{"formula": "Y2VO5", "sg": "C2/c", "xc": "r2SCAN+U", "volume of the unit cell (Z = 8) [Å³]": 898.6}
{"formula": "NpGa2", "sg": "C2/m", "xc": "r2SCAN", "volume of the unit cell (Z = 4) [Å³]": 261.7, "volume per atom [Å³]": 21.81}
{"formula": "SrMgCu2", "sg": "R3m", "xc": "r2SCAN", "volume of the unit cell (hexagonal axes, Z = 3) [Å³]": 280.2}
{"formula": "KPt2Te2", "sg": "P63/mmc", "xc": "r2SCAN", "volume of the unit cell (Z = 2) [Å³]": 260.5, "volume per atom [Å³]": 26.05}
{"formula": "MoWS4", "sg": "C2/m", "xc": "MACE-MPA-0+D3(BJ) (machine-learned potential)", "volume of the unit cell [Å³]": 431.4, "number of atoms in the cell": 24, "volume per atom [Å³]": 17.97}
{"formula": "Cu2ZnGeSe3Te", "sg": "Amm2", "xc": "PBEsol", "volume of the unit cell [Å³]": 728.2, "number of atoms in the cell": 32}
{"formula": "ScFe2Ga4", "sg": "I4/mmm", "xc": "MACE-MPA-0 (machine-learned potential)", "volume of the unit cell (Z = 2) [Å³]": 205.9, "volume per atom [Å³]": 14.71}
{"formula": "CaAg", "sg": "Cmcm", "xc": "vdW-DF-C09", "volume of the unit cell [Å³]": 204.8, "number of formula units Z": 4}
{"formula": "bixbyite Al2O3", "sg": "Ia-3", "xc": "HSE06", "volume of the unit cell [Å³]": 698.4, "number of atoms in the cell": 80}
{"formula": "Zn2Cd2SeTe3", "sg": "R3m", "xc": "rev-vdW-DF2", "volume of the unit cell (hexagonal axes) [Å³]": 747.2, "number of atoms in the cell": 24, "volume per atom [Å³]": 31.13}
{"formula": "cesium azide (CsN3)", "sg": "C2/m", "xc": "r2SCAN+rVV10", "volume of the unit cell [Å³]": 159.8, "number of atoms in the cell": 8}
{"formula": "SrAg2", "sg": "Imma", "xc": "r2SCAN", "volume of the unit cell (Z = 4) [Å³]": 306.1}
{"formula": "sodium molybdate (Na2MoO4)", "sg": "Pnma", "xc": "r2SCAN", "volume of the unit cell [Å³]": 426.4, "number of atoms in the cell": 28}
{"formula": "InGaN2", "sg": "P3m1", "xc": "PBEsol", "volume of the unit cell (4 atoms) [Å³]": 53.58}
{"formula": "CsHgBiF6", "sg": "P312", "xc": "r2SCAN", "volume of the unit cell (Z = 1) [Å³]": 209.0}
{"formula": "KNa11Al4F24", "sg": "P1", "xc": "r2SCAN", "volume of the unit cell [Å³]": 472.4, "number of atoms in the cell": 40}
{"formula": "NaLiCr2O4", "sg": "P2", "xc": "PBE+U", "volume of the unit cell [Å³]": 80.40, "number of formula units Z": 1, "volume per atom [Å³]": 10.05}
{"formula": "Sr2RuNbO6", "sg": "P4/mmm", "xc": "SevenNet-0 (machine-learned potential)", "volume of the unit cell [Å³]": 131.9, "number of atoms in the cell": 10}
{"formula": "Tl3AsS4 fangite", "xc": "RPBE", "remark": "it relaxed far from the starting structure", "volume of the unit cell [Å³]": 1197, "number of formula units Z": 4}
{"formula": "YMgCo2Ni2", "sg": "Imm2", "xc": "r2SCAN+rVV10", "volume of the unit cell (12 atoms) [Å³]": 169.9, "volume per atom [Å³]": 14.16}
{"formula": "CaSnHgO2Cl2", "sg": "Cm", "xc": "PBEsol", "volume of the unit cell (14 atoms) [Å³]": 276.5}
{"formula": "CrB-type ThIr", "xc": "r2SCAN", "volume of the unit cell [Å³]": 187.6, "number of formula units Z": 4}
{"formula": "Pd2Au8InSn", "sg": "P-1", "xc": "PBEsol", "volume of the unit cell (12 atoms) [Å³]": 206.5}
{"formula": "Tb2RhAl3", "sg": "R-3m", "xc": "r2SCAN", "volume of the unit cell (hexagonal axes, 18 atoms) [Å³]": 343.4}
{"formula": "SrNiSi2", "sg": "R3m", "xc": "PBEsol", "volume of the unit cell (hexagonal axes, 12 atoms) [Å³]": 226.7, "volume per atom [Å³]": 18.89}
{"formula": "cuprite cuprous oxide", "xc": "PBEsol", "volume of the unit cell (6 atoms) [Å³]": 75.81}
{"formula": "ScAl3O6", "sg": "P21/c", "xc": "r2SCAN", "volume of the unit cell (40 atoms) [Å³]": 421.6, "volume per atom [Å³]": 10.54}
{"formula": "TlCr3S5", "sg": "C2/m", "xc": "r2SCAN", "volume of the unit cell [Å³]": 691.2, "number of formula units Z": 4, "volume per atom [Å³]": 19.20}
{"formula": "Mn2FeTaO6", "sg": "R3", "xc": "PBE+U", "volume of the unit cell (hexagonal axes) [Å³]": 345.3, "number of formula units Z": 3}
{"formula": "Hf2(BO4)(PO4)", "sg": "I-4m2", "xc": "r2SCAN", "volume of the unit cell (Z = 2) [Å³]": 240.0, "volume per atom [Å³]": 10.00}
{"formula": "AlScIn2N4", "sg": "Cmmm", "xc": "revPBE0", "volume of the unit cell [Å³]": 181.7, "number of atoms in the cell": 16, "volume per atom [Å³]": 11.36}
{"formula": "Ra5Hg3Sb", "sg": "Cmmm", "xc": "r2SCAN+rVV10", "volume of the unit cell [Å³]": 1503, "number of formula units Z": 4}